Simulation summary

At the r²SCAN+rVV10 level, the barium copper silver antimonide Ba2CuAg3Sb4 (P-4m2, no. 115) shows an interband ε2 (3 eV) of 14 and an interband ε2 (5 eV) of 7.6.